r2SCAN+D3(BJ) gives C6H6N2OS2 [P21] a conventional cell volume (Z = 2) of 381.2 Å³ and a volume per atom of 11.21 Å³.